Simulation summary

compound; space group; case; theory; result
ClCuSe₂; P2₁/c; CB electrons; HSE06 + spin-orbit coupling; peak τ-scaled power factor σS²/τ at 300 K under the constraint abs(S) ≥ 100 μV K⁻¹ 4.4 ×10¹⁰ W/(m K² s)
monazite-type O₄SeSr; -; on the r2SCAN structure; mTASK; theoretical energy band gap 6.35 eV